Calculated properties

Within rSCAN, tetragonal Pt2AlGa (P4/mmm) (remark: doubtful: it includes the strain energy of another functional's geometry) is found to have an energy of mixing from PtAl and PtGa in the Pm-3m structure of 11.44 meV/atom.